Computed values

AsHfO8Re in P21/m, no. 11 was studied in r²SCAN+rVV10, where its volume of the unit cell (22 atoms) equals 388.3 Å³. Bi4Pd3PtSc4 in P-43m, no. 215 was studied in DFT-r2SCAN, where its volume of the unit cell (Z = 1) equals 271.5 Å³. ZnO in F-43m was studied in WC, where its volume of the unit cell (Z = 4) equals 94.10 Å³. Within DFT-PBEsol, Bi2C4Ta3Zr2 in P-3m1, no. 164 is found to have a volume of the unit cell (Z = 1) of 170.6 Å³ and a volume per atom of 15.51 Å³. Within DFT-r2SCAN, AuHfPd2 in I4/mmm, no. 139 is found to have a volume of the unit cell of 131.8 Å³ and a number of formula units Z of 2. Within DFT-r2SCAN, Ga3LuTe4 in I422, no. 97 is found to have a volume of the unit cell (16 atoms) of 424.5 Å³ and a volume per atom of 26.53 Å³. Pt8Cu in I4/mmm was studied in PET-OMat-S (machine-learned potential), where its volume of the unit cell (Z = 2) equals 274.0 Å³ and its volume per atom equals 15.22 Å³. Within r²SCAN+rVV10, AlSbTeZn in Pmn21, no. 31 is found to have a volume of the unit cell (8 atoms) of 229.4 Å³ and a volume per atom of 28.67 Å³. Within DFT-PBEsol, Be2F6NaRb in C2/c, no. 15 is found to have a volume of the unit cell of 523.6 Å³ and a number of formula units Z of 4. AlCsCuF6 in Imma, no. 74 was studied in DFT-r2SCAN, where its volume of the unit cell (Z = 4) equals 515.5 Å³. Within DFT-r2SCAN, CdF6He2Ti in Fm-3m, no. 225 is found to have a volume of the unit cell (Z = 4) of 546.7 Å³ and a volume per atom of 13.67 Å³. Rb3Nb2AsSe11 in Cc was studied in r²SCAN+rVV10, where its volume of the unit cell (68 atoms) equals 1974 Å³. braunite Mn7O12Si was studied in BLYP, where its volume of the unit cell (Z = 8) equals 1749 Å³. Si2CSn in P2/m was studied in DFT-PBEsol, where its volume of the unit cell equals 146.7 Å³ and its number of formula units Z equals 2. Within GAM, barium platinate in Cmcm, no. 63 is found to have a volume of the unit cell of 289.3 Å³ and a number of atoms in the cell of 20. Ag2S3Si in Cmc21, no. 36 was studied in DFT-r2SCAN, where its volume of the unit cell equals 511.5 Å³ and its number of formula units Z equals 4.